Computed values

1. HfTi$_{2}$Pt$_{4}$Sb$_{4}$ (No. 121): DFT-r2SCAN maximum thickness-shear electromechanical coupling coefficient k² 0.4 %, largest thin-film piezoelectric coefficient e$_{31}$,f 0.21 C/m2, highest piezoelectric harvester figure of merit 0.25 GPa
2. alpha-BeSO$_{4}$: DFT-r2SCAN maximum thickness-shear electromechanical coupling coefficient k² 1.0 %, largest thin-film piezoelectric coefficient e$_{31}$,f 0.23 C/m2, highest piezoelectric harvester figure of merit 1.3 GPa
3. WTeSe (No. 187): r²SCAN+rVV10 and r²SCAN maximum thickness-shear electromechanical coupling coefficient k² 0.0 %, largest thin-film piezoelectric coefficient e$_{31}$,f 0.06 C/m2, highest piezoelectric harvester figure of merit 0.02 GPa
4. CdZnO$_{2}$ (No. 31): DFT-r2SCAN maximum thickness-shear electromechanical coupling coefficient k² 18.8 %, largest thin-film piezoelectric coefficient e$_{31}$,f 1.28 C/m2, highest piezoelectric harvester figure of merit 14.8 GPa
5. Y$_{3}$CoO$_{6}$ (No. 36): r²SCAN+U and HSE06 maximum thickness-shear electromechanical coupling coefficient k² 3.9 %, largest thin-film piezoelectric coefficient e$_{31}$,f 0.66 C/m2, highest piezoelectric harvester figure of merit 3.5 GPa
6. MoOF3 (Cm): r²SCAN+U+rVV10 and HSE06 maximum thickness-shear electromechanical coupling coefficient k² 29.5 %, largest thin-film piezoelectric coefficient e$_{31}$,f 1.47 C/m2, highest piezoelectric harvester figure of merit 22.3 GPa
7. zinc blende CuBr: DFT-r2SCAN maximum thickness-shear electromechanical coupling coefficient k² 6.6 %, largest thin-film piezoelectric coefficient e$_{31}$,f 0.33 C/m2, highest piezoelectric harvester figure of merit 1.7 GPa
8. TaPtAl (No. 216): DFT-r2SCAN maximum thickness-shear electromechanical coupling coefficient k² 0.5 %, largest thin-film piezoelectric coefficient e$_{31}$,f 0.35 C/m2, highest piezoelectric harvester figure of merit 0.55 GPa